First-principles data

According to vdW-DF3-opt2, Ag4Bi3 in Immm has a volume of the unit cell of 321.6 Å³ and a number of atoms in the cell of 14.

At the r²SCAN+D3 level, cubic CsSnCl3 in Pm-3m shows a volume of the unit cell of 169.5 Å³ and a number of atoms in the cell of 5.

At the GGA-PBE level, LiSbS3 in R3c shows a volume of the unit cell (hexagonal axes) of 620.3 Å³ and a number of atoms in the cell of 30.

At the r²SCAN+U level, Ti2Ge2O5 in P2221 shows a volume of the unit cell of 948.2 Å³ and a number of atoms in the cell of 72.

According to GGA-PBEsol, Pb4GeSe5 in I4 has a volume of the unit cell of 544.7 Å³ and a number of atoms in the cell of 20.

At the OFR2 level, YbNi4Cd in F-43m shows a volume of the unit cell (24 atoms) of 321.8 Å³.

At the GGA-PBEsol level, Li2NbO2 in C2/m shows a volume of the unit cell (10 atoms) of 88.32 Å³.

According to r²SCAN+rVV10, NdTm4OsTe4 in Cm has a volume of the unit cell of 572.2 Å³ and a number of atoms in the cell of 20.

According to MACE-MPA-0 (machine-learned potential), ZnHf4In5 in P4/mmm has a volume of the unit cell of 213.4 Å³ and a number of atoms in the cell of 10.

According to r²SCAN+rVV10, Y5AuTe4 in I4/m has a volume of the unit cell (20 atoms) of 571.2 Å³.

At the MACE-MPA-0 (machine-learned potential) level, fluorite TiO2 shows a volume of the unit cell (Z = 4) of 112.8 Å³.

At the HSE06 hybrid DFT level, MgAgAs-type TiPtGe shows a volume of the unit cell of 208.7 Å³ and a number of atoms in the cell of 12.

At the GGA-PBEsol level, InSeO3F in P21/m shows a volume of the unit cell (12 atoms) of 179.1 Å³.

According to r²SCAN+rVV10, TiWNbC3 in P3m1 has a volume of the unit cell of 63.07 Å³, a number of atoms in the cell of 6 and a volume per atom of 10.51 Å³.

According to r2SCAN meta-GGA, ZnHg3Te4 in Amm2 has a volume of the unit cell of 538.9 Å³ and a number of atoms in the cell of 16.

According to GAM, AuAg4Sn in C2/m has a volume of the unit cell (12 atoms) of 237.5 Å³.

At the r2SCAN meta-GGA level, FeCo4Ni4 in I4/mmm shows a volume of the unit cell (18 atoms) of 193.0 Å³.

At the HSE06 hybrid DFT level, Zr12Cu3Ni in I4/mmm shows a volume of the unit cell of 645.1 Å³, a number of formula units Z of 2 and a volume per atom of 20.16 Å³.

At the r2SCAN meta-GGA level, Pt2P in Fm-3m shows a volume of the unit cell of 187.3 Å³, a number of formula units Z of 4 and a volume per atom of 15.61 Å³.

At the r2SCAN meta-GGA level, Sn in Ia-3 shows a volume of the unit cell (16 atoms) of 514.6 Å³.

According to r2SCAN meta-GGA, Zr6ZnSn in Pm-3 has a volume of the unit cell (8 atoms) of 172.6 Å³.

According to MACE-MPA-0 (machine-learned potential), Pt2NiCuAl6 in P3m1 has a volume of the unit cell (Z = 1) of 152.9 Å³ and a volume per atom of 15.29 Å³.

According to CHGNet 0.3.0 (machine-learned potential), Nb2Mo5 in Fmmm has a volume of the unit cell of 462.5 Å³ and a number of atoms in the cell of 28.

According to optB86b-vdW, ZrTe3 in P21/m has a volume of the unit cell of 232.4 Å³ and a number of atoms in the cell of 8.